Calculated properties

tetragonal Sr3In2O6 [I4/mmm], (101) facet, InO-terminated, with O beneath by DFT (r2SCAN) -> empty surface state depth below E_C 0.14 eV, isotropic surface stress f (tensile positive) 1.0 N/m
rhombohedral Sr2NBr [R-3m], (0001) facet, terminated by a half-occupied layer of Br, with Sr beneath by DFT (r2SCAN) -> empty surface state depth below E_C 0.36 eV, isotropic surface stress f (tensile positive) 0.1 N/m
monoclinic Cs3TiCl6 [C2/c], (100) facet, terminated by a half-occupied layer of TiCl2, with Cl beneath by r²SCAN+U+rVV10 -> empty surface state depth below E_C 0.83 eV, isotropic surface stress f (tensile positive) -0.1 N/m
hexagonal K6MgO4 [P63mc], (21-30) facet, K-terminated, with K (out of KMgO), K, a half-occupied layer of O, a half-occupied layer of O, 2 K, a half-occupied layer of O, MgO (out of KMgO) and K beneath by DFT (r2SCAN) (remark: The ionisation energy lies outside the usual range, so it may be wrong) -> empty surface state depth below E_C 1.28 eV, isotropic surface stress f (tensile positive) 0.2 N/m
AgAuF5 [P-1], (01-1) surface, ending in F over F and AgAuF by DFT (r2SCAN) -> empty surface state depth below E_C 0.38 eV, isotropic surface stress f (tensile positive) 0.5 N/m